Computed values

With HSEsol, we obtain for InAlTe3 (space group Cc) a magnetic moment of 0.00 μB per formula unit.
With r²SCAN, we obtain for NpO2(IO3) (space group Pna21) a magnetic moment of 2.00 μB per formula unit.
With PBE, we obtain for NaCa4Sb3 (space group I4/mcm) a magnetic moment of 0.77 μB per formula unit.
With r²SCAN+D4, we obtain for MoS2 (space group P-6m2) a magnetic moment of 0.00 μB per formula unit.
Calculations on PbBi2Te2 (space group R-3m) with r²SCAN+rVV10 yield a magnetic moment of 0.00 μB per formula unit.
Calculations on VBrCl (space group Cm) with PBE+D3(BJ) yield a magnetic moment of 0.00 μB per formula unit.
Calculations on V2O5 (space group P4/n) with HSEsol yield a magnetic moment of 0.00 μB per formula unit.
With r²SCAN, we obtain for Na2HgZnBr4 (space group I-42m) a magnetic moment of 0.00 μB per formula unit.
Calculations on Pb3Te2Br2 (space group C2/m) with r²SCAN+rVV10 yield a magnetic moment of 0.00 μB per formula unit.
Calculations on AlCrO3 (space group R-3) with r²SCAN+rVV10 yield a magnetic moment of 0.00 μB per formula unit.
Calculations on UN (space group Fm-3m) with HSE06 yield a magnetic moment of 0.23 μB per formula unit.
With HISS, we obtain for Mo3Pt12Al (space group P4/mmm) (remark: another spin order may be lower) a magnetic moment of 5.82 μB per formula unit.
Calculations on Ti3Mo2Mn4Al3C6 (space group Cmcm) with r²SCAN yield a magnetic moment of 0.00 μB per formula unit.
With r²SCAN+U, we obtain for MnHfF6 (space group Fm-3m) a magnetic moment of 0.00 μB per formula unit.
Calculations on TlZnPO4 (space group P21) with HSE06 yield a magnetic moment of 0.00 μB per formula unit.
With r²SCAN+U, we obtain for NiMn2TcO6 (space group P21/c) a magnetic moment of 9.0 μB per formula unit.